First-principles data

- Cs2MgH4 (Pnma): r2SCAN Cs root mean square displacement (1D RMSD) at 0 K 0.054 Å, Mg root mean square displacement (1D RMSD) at 0 K 0.070 Å, H root mean square displacement (1D RMSD) at 0 K 0.183 Å
- Ca2Ru3O8 (C2/m): r2SCAN Ca root mean square displacement (1D RMSD) at 0 K 0.047 Å, Ru root mean square displacement (1D RMSD) at 0 K 0.033 Å, O root mean square displacement (1D RMSD) at 0 K 0.055 Å
- K4Ru2OCl10 (I4/mmm): r²SCAN+rVV10 K root mean square displacement (1D RMSD) at 0 K 0.070 Å, Ru root mean square displacement (1D RMSD) at 0 K 0.038 Å, O root mean square displacement (1D RMSD) at 0 K 0.053 Å, Cl root mean square displacement (1D RMSD) at 0 K 0.062 Å
- MoSeCl3 (C2/c): r²SCAN+U+rVV10 Mo root mean square displacement (1D RMSD) at 0 K 0.039 Å, Se root mean square displacement (1D RMSD) at 0 K 0.048 Å, Cl root mean square displacement (1D RMSD) at 0 K 0.059 Å
- Pb(OH)I (Pnma): r2SCAN Pb root mean square displacement (1D RMSD) at 0 K 0.043 Å, O root mean square displacement (1D RMSD) at 0 K 0.067 Å, H root mean square displacement (1D RMSD) at 0 K 0.151 Å, I root mean square displacement (1D RMSD) at 0 K 0.048 Å